When LiBS2 [#122] is calculated with HSE, the net moment per formula unit is 0.00 μB.